{"formula": "Sn₅Zn₂Hg₃Cu₁₀S₂₀", "sg": "C2, #5", "xc": "HSE06", "calculated band gap with spin-orbit coupling [eV]": 0.86}
{"formula": "PrSbTe", "sg": "P4/nmm, #129", "case": "neutral vacancy on the Sb sublattice, Sb-rich", "xc": "r2SCAN+rVV10", "formation energy [eV]": 1.06}
{"formula": "Np₂O₂Cl₅", "sg": "C2/m, #12", "xc": "r2SCAN+U", "volume [Å³ per atom]": 26.6}
{"formula": "AgBa", "case": "(010)-cut slab, ~10 Å thick, outermost Ag replaced by Cu", "xc": "PBEsol", "work function [eV]": 2.50}